Simulation summary

With GGA-PBEsol, we obtain for Ag$_2$Rh$_2$Pt$_5$ intermetallic (space group Imm2) a volume of the unit cell of 269.9 Å³, a number of atoms in the cell of 18 and a volume per atom of 14.99 Å³.

Calculations on KLi$_2$SbSe$_2$S$_2$ (space group Fmm2) with PET-OMat-S (machine-learned potential) yield a unit cell volume of 852.2 Å³, a number of formula units Z of 4 and a volume per atom of 26.63 Å³.

Calculations on DyAgSn intermetallic (space group P6$_3$mc) with r²SCAN yield a unit cell volume of 144.3 Å³ and a number of atoms in the cell of 6.

With r²SCAN, we obtain for ordered Mg$_{0.5}$Zn$_{1.5}$TiO$_4$ (space group P222$_1$) a conventional cell volume (28 atoms) of 299.6 Å³.

Calculations on ordered Ta$_{0.5}$Nb$_{1.5}$AsN (space group Pmm2) with GGA-PBEsol yield a unit cell volume of 111.0 Å³ and a number of atoms in the cell of 8.

With r²SCAN, we obtain for ScCu$_5$Al$_2$ intermetallic (space group P4/mmm) a volume of the conventional unit cell of 108.1 Å³ and a number of formula units Z of 1.

With PET-MAD-S 1.6 (machine-learned potential), we obtain for InGa$_2$AsSb$_2$ (space group I$\bar{4}$m2) a volume of the conventional unit cell (12 atoms) of 344.4 Å³ and a volume per atom of 28.70 Å³.

With r2SCAN+U, we obtain for ScMoO2 (space group C2/c) a conventional cell volume (Z = 4) of 223.7 Å³.

Calculations on BaCu3Mn4O12 (space group Im-3) with r2SCAN+U yield a cell volume of 400.4 Å³, a number of formula units Z of 2 and a volume per atom of 10.01 Å³.

Calculations on RbMnCl$_4$ (rubidium manganese chloride) (space group P2$_1$/c) with r2SCAN+U+rVV10 yield a unit-cell volume of 318.6 Å³ and a number of atoms in the cell of 12.

With HSE12s, we obtain for Hf$_3$ZrC$_2$N$_2$ (space group P4mm) a unit-cell volume of 96.71 Å³ and a number of formula units Z of 1.

Calculations on Te-I with GGA-PBE yield a conventional cell volume (3 atoms) of 105.0 Å³ and a volume per atom of 35.01 Å³.

Calculations on K2NiF4-type Cs$_2$AgF$_4$ (space group I4/mmm) with DFT-LDA yield a unit cell volume (14 atoms) of 269.3 Å³.

Calculations on AgZn$_4$ intermetallic (space group C2/m) with MACE-MPA-0 (machine-learned potential) yield a unit cell volume (10 atoms) of 154.4 Å³ and a volume per atom of 15.44 Å³.

Calculations on CoNi intermetallic (space group R$\bar{3}$m) with MEAM (force field) yield a unit cell volume (hexagonal axes) of 65.99 Å³ and a number of formula units Z of 3.

With r²SCAN, we obtain for CrGe4 (space group P-3m1) a unit cell volume (80 atoms) of 1667 Å³.

Calculations on In₃TeSeS₂ (space group P1̄) with r²SCAN yield a unit cell volume of 354.6 Å³ and a number of atoms in the cell of 14.

With r2SCAN+D3(BJ)-ATM, we obtain for RbCdInBr$_6$ (rubidium cadmium indium bromide) (space group P312) a conventional cell volume of 322.9 Å³ and a number of atoms in the cell of 9.

With r²SCAN, we obtain for LaZnC (lanthanum zinc carbide) (space group C2/m) a unit cell volume (Z = 4) of 244.2 Å³ and a volume per atom of 20.35 Å³.

Calculations on VTaO$_4$ (vanadium tantalum oxide) (space group Cmmm) with MACE-MPA-0 (machine-learned potential) yield a unit cell volume (Z = 2) of 138.6 Å³.

Calculations on LiAlO$_2$ (lithium aluminum oxide) (space group P4$_1$2$_1$2) with DFT-LDA yield a conventional cell volume (Z = 4) of 160.6 Å³.

With vdW-DF-C09, we obtain for Ba$_2$BiTaO$_6$ (barium bismuth tantalum oxide) (space group P2$_1$/c) a cell volume (Z = 2) of 313.1 Å³.

Calculations on Sr$_2$Pt$_2$H (strontium platinum hydride) (space group P$\bar{6}$m2) with r²SCAN yield a volume of the unit cell of 120.1 Å³, a number of formula units Z of 1 and a volume per atom of 24.02 Å³.

With DFT-LDA, we obtain for cubic BaZrO$_3$ (space group Pm$\bar{3}$m) a cell volume (5 atoms) of 71.51 Å³.

Calculations on sphalerite (ZnS) with r2SCAN+D3(BJ) yield a cell volume V of 153.3 Å³ and a number of atoms in the cell of 8.

Calculations on K4Au8Ga (space group C2/m) with r²SCAN yield a volume of the unit cell of 1308 Å³, a number of atoms in the cell of 52 and a volume per atom of 25.15 Å³.

Calculations on MnFeTe2 (space group P-3m1) with GGA-PBE yield a conventional cell volume of 80.16 Å³ and a number of atoms in the cell of 4.

Calculations on anti-K2NiF4-type Ca$_4$Sb$_2$O with r2SCAN+rVV10 yield a unit cell volume of 353.2 Å³ and a number of atoms in the cell of 14.

Calculations on ScGe$_2$InTe$_5$ (space group P3m1) with rev-vdW-DF2 yield a cell volume V (9 atoms) of 262.4 Å³.

Calculations on TlZnInI$_2$Br$_4$ (space group C2) with TM (remark: doubtful: the cell isn't fully relaxed) yield a unit cell volume of 617.5 Å³, a number of atoms in the cell of 18 and a volume per atom of 34.31 Å³.

Calculations on Be$_4$B (beryllium boride) (space group P4/nmm) with HSEsol yield a volume of the unit cell of 77.50 Å³, a number of atoms in the cell of 10 and a volume per atom of 7.750 Å³.

With r²SCAN, we obtain for Co2GeB (space group P-6m2) a conventional cell volume (4 atoms) of 41.52 Å³.